r2SCAN, of the electrons alone, at long wavelengths predicts that GaAcN₂ (space group P2₁2₁2₁, no. 19) has a birefringence of 0.114 and a refractive index of 2.702. HSE06, on the structure from r2SCAN, of the electrons alone, at long wavelengths predicts that IrSrO₄ (space group C2/c, no. 15) has a birefringence of 0.425 and a refractive index of 2.227. r2SCANh, of the electrons alone, at long wavelengths gives LiMgBN2 (space group I-4m2) a birefringence of 0.220 and a refractive index of 1.713. r2SCAN meta-GGA predicts that monoclinic gallia (remark: of the electrons alone, at long wavelengths) has a birefringence of 0.0305.